PrSF [P4/nmm], temperature: 600 K; r2SCAN meta-GGA; lattice thermal conductivity 2.7 W/(m K); isotopically pure lattice thermal conductivity 2.7 W/(m K); lattice thermal conductivity in 100 nm grains 2.2 W/(m K); lattice thermal diffusivity 1.2 mm²/s; isochoric heat capacity 2.19 MJ/(m³ K); heat capacity weighted anharmonic linewidth percent of frequency 4.4
La5PtGa2 [Pbam]; r2SCAN meta-GGA; interband ε2 (3 eV) 6.8; interband ε2 (5 eV) 6.7
(10-17) Ba6SnNb4O18 surface [R-3m], a half layer of O termination above NbO2, 2 O and Nb, from the bulk band edges; r2SCAN meta-GGA; surface electron affinity 1.90 eV
Te2O2SeS [Pm]; BEEF-vdW (remark: doubtful: it relaxed to a cell whose proportions differ from the given one's by over 8%); calculated band gap 1.68 eV
Cr3Co5 [Cmmm]; r2SCAN meta-GGA; nearest neighbours (Cr–Cr) 2.47 Å; nearest neighbours (Co–Co) 2.50 Å
Ni2PdF6 [P-31m]; r2SCAN+U; field gradient Vzz (Ni) 0.00 ×10²¹ V/m²; field gradient Vzz (F) -9.84 ×10²¹ V/m²; field gradient's asymmetry (F) 0.68
TlPmMo2O8 [P4/nnc]; r2SCAN meta-GGA; volume 15.6 Å³/atom
Na2Cu2PuS4 [C2/m]; r2SCAN meta-GGA; energy above hull 0.0 meV/atom; cohesive energy 4.00 eV/atom; density 5.06 g/cm³; formation energy with spin-orbit coupling -1.233 eV/atom